| compound | symmetry | system | method | remark | result |
|---|---|---|---|---|---|
| Ba3AlF9 | Pnma | - | DFT (r2SCAN) | - | gap slope with pressure 86.7 meV/GPa; calculated gap slope with log volume -4.75 eV; calculated least direct gap slope with log volume -4.75 eV; hydrostatic bulk modulus 54.8 GPa |
| Zr3Cu2Al | P4/mmm | - | DFT (r2SCAN) | - | magnetic moment 0.00 μB/atom |
| alpha-MoGe2 | - | - | r2SCAN+SOC | The undoped crystal's own electrons and holes change the coefficient by 10 μV/K or more up to 10²¹ per cm³ at 300 K, up to 10²¹ at 600 K and up to 10²¹ at 900 K, and the second set's often at heavier doping and lower temperature too. Those values, of which some even have their sign reversed, hang on the overlap, and on giving electrons and holes the same relaxation time | undoped Seebeck coefficient (a, 300 K) -28 μV/K; undoped Seebeck coefficient (a, 600 K) -40 μV/K; undoped Seebeck coefficient (a, 900 K) -47 μV/K; undoped Seebeck coefficient (b, 300 K) 41 μV/K; undoped Seebeck coefficient (b, 600 K) 66 μV/K; undoped Seebeck coefficient (b, 900 K) 74 μV/K |
| Na3Np2TcN6 | C2/m | - | DFT (r2SCAN) | - | formation energy -0.83 eV/atom |
| BaSr2Ge3O9 | P-1 | - | DFT (r2SCAN) | - | energy above hull 0.0 meV/atom; cohesive energy 5.38 eV/atom; density 4.82 g/cm³ |
| orthorhombic ZnSiN2 | Pna21 | V substituting for Si, 1 in 8 | BEEF-vdW | doubtful: it includes the strain energy of another functional's geometry | substitution energy 1.73 eV |
| NaLaYAg | P4mm | - | DFT (PBEsol) | - | lowest optical phonon at the zone centre (negative if imaginary) 70.62 cm⁻¹; resistivity from phonons at 300 K (in the basal plane) 106.5 μΩ cm; resistivity from phonons at 300 K (along c) 171.7 μΩ cm; electron-phonon coupling constant λ 0.942; electrons' mean free path at 300 K 2.002 nm |
| BaTiF6 | R-3m | native F interstitial | r2SCAN with HSE06 band edges | - | zero phonon line (electron capture at charge 0) 4.07 eV; relaxation energy (electron capture at charge 0) 1.47 eV; mean phonon energy (electron capture at charge 0) 55 meV; emission peak if radiative (electron capture at charge 0) 2.60 eV; emission width at 300 K (electron capture at charge 0) 0.76 eV |
| Cs2Na2CeSe4 | C2/m | - | r2SCAN+rVV10 shifted to the HSE06 gap | - | calculated onset above band gap 0.39 eV; onset of direct absorption at 10 per μm 2.36 eV; direct absorption at 589 nm 2.0 per μm; efficiency of an ideal solar cell 0.5 μm thick by direct absorption 16.4 % |
| Sc2Co2In | Cmmm | - | DFT (r2SCAN) | - | field gradient Vzz (Sc) -1.40 ×10²¹ V/m²; field gradient's asymmetry (Sc) 0.95; quadrupole coupling size (Sc) 7.46 MHz; highest NQR line (Sc) 1.44 MHz; field gradient Vzz (Co) -3.27 ×10²¹ V/m²; field gradient's asymmetry (Co) 0.69 |
| CsRbAuI | R3m | - | r2SCAN+rVV10 | - | electron effective mass 0.45 m_e |
| In2HfO5 | Pnma | - | DFT (r2SCAN) | - | mean Bader basin volume (In) 12.6 Å³; mean Bader basin volume (Hf) 10.0 Å³; mean Bader basin volume (O) 13.4 Å³ |
| Er2Fe2Si2C | C2/m | - | DFT (r2SCAN) | metallic, and in good metals electrons carry most of the heat | bulk over shear modulus 1.38; longitudinal sound speed 5.25 km/s; transverse sound speed 3.19 km/s; mean sound speed 3.52 km/s; Debye temperature 423 K; minimum lattice thermal conductivity 1.1 W/(m K) |
| CdPo | F-43m | - | r2SCAN+rVV10 | - | states at the Fermi level per eV per atom of its element (Cd 4d) 0.00; states at the Fermi level per eV per atom of its element (Po 6p) 0.005 |
| melt-quenched amorphous B49H30N21 (density 2.651 g/cm³) | - | - | r2SCAN+rVV10 | a learned potential made the glass; the glass is under strong stress | Cahill-Pohl minimum thermal conductivity at 300 K 2.0 W/(m K); Cahill-Pohl minimum thermal conductivity at high temperature 5.5 W/(m K); longitudinal speed of sound 13.8 km/s; transverse speed of sound 8.13 km/s |
| Ca4ZnO5 | I4 | - | rigid-ion Morse (force field) | without LO-TO splitting | highest zone-center phonon 564 cm-1 |
| Ag2CaSiSSe3 | Cm | - | DFT (r2SCAN) | - | volume 25.5 Å³/atom |
| melt-quenched amorphous Sb19S81 | - | - | r2SCAN+rVV10 | a learned potential made the glass; its conductivities tend to be high | Cahill-Pohl minimum thermal conductivity at 300 K 0.30 W/(m K); Cahill-Pohl minimum thermal conductivity at high temperature 0.31 W/(m K); longitudinal speed of sound 2.43 km/s; transverse speed of sound 1.30 km/s |
| NaLi2Se2S7 | Imm2 | - | DFT (r2SCAN) | - | density 2.663 g/cm³; mean distance to the nearest neighbour 2.267 Å; lattice constant a 6.838 Å; lattice constant b 10.53 Å; lattice constant c 7.260 Å; mean distance from Se to its nearest neighbour 2.134 Å |
| P63/mmc La(0001) on F-43m AlAs(110) | - | - | r2SCAN+rVV10 | this method failed a lab check: work of separation | work of separation 1.92 J/m² |
| Ca3BiP | Pnma | - | r2SCAN+rVV10 | - | highest mode slope 13.0 cm-1/GPa; highest mode Gruneisen parameter 1.71; least Gruneisen parameter of modes from 50 cm-1 0.1; bulk modulus 41 GPa |
| GaSCl | Pmn21 | at T = 600 K | r2SCAN+rVV10 | - | cubic forces at classical thermal displacements percent of harmonic 25; four phonon percent of heat carrying phonons scattering 34; tunnelling percent of conductivity 8 |
| LaPtGeSi | Cmcm | - | DFT (r2SCAN) | - | elastic constant (C44) 61.0 GPa; elastic constant (C55) 50.6 GPa; elastic constant (C66) 62.3 GPa |
| Mg5Au4Ge | P4/mmm | - | DFT (r2SCAN) | metallic, and in good metals electrons carry most of the heat | bulk over shear modulus 3.16; longitudinal sound speed 3.59 km/s; transverse sound speed 1.69 km/s; mean sound speed 1.91 km/s; Debye temperature 217 K; minimum lattice thermal conductivity 0.57 W/(m K) |
| KCuPO4 | Cmce | - | r2SCAN+U | - | energy above hull 0.0 meV/atom; density 3.21 g/cm³ |
| geikielite (MgTiO3) | - | H interstitial defect, growth conditions giving the lowest defect formation energy | r2SCAN with HSE06 band edges | - | formation energy with Fermi level in mid gap 0.46 eV |
| Zr6NbAu5 | Cmmm | - | DFT (r2SCAN) | - | unscreened plasma energy of free electrons 3.60 eV; least unscreened plasma energy over polarisations 3.30 eV; lowest plasmon 13.54 eV; plasmonic quality −ε1/ε2 at 633 nm 0.35; sunlight absorbed by an opaque piece 38 %; daylight through a 10 nm film 30 % |
| AgVWO6 | Cc | - | DD-r2SCANH with spin-orbit coupling | - | calculated band gap 3.49 eV |
| Sr2Bi2O2Se3 | C2/m | conduction electrons | HSE06+SOC | - | Seebeck coefficient at 300 K (doping 1e+18 per cm³) -554 μV/K; Seebeck coefficient at 300 K (doping 1e+19 per cm³) -356 μV/K; Seebeck coefficient at 300 K (doping 1e+20 per cm³) -165 μV/K; Seebeck coefficient at 300 K (doping 1e+21 per cm³) -23 μV/K |
| KInAs | C2/m | - | hybrid DFT (HSE06) | - | calculated band gap 0.91 eV |
| Ga2Ti7O6 | C2/m | at T = 600 K | DFT (r2SCAN) | metallic, and in good metals electrons carry most of the heat; by r2SCAN, their part is 6.8 W/(m K) at 300 K; the lattice part leaves out scattering by electrons, so may be too high | lattice thermal conductivity within one 100 nm grain (a) 3.2 W/(m K); lattice thermal conductivity within one 100 nm grain (b) 5.3 W/(m K); lattice thermal conductivity within one 100 nm grain (c) 3.4 W/(m K) |
| Sc5Bi4Te | I4/m | - | rev-vdW-DF2 | - | density 7.46 g/cm³; energy above competing phases 4 meV/atom; states at Fermi level 0.32 per eV per atom |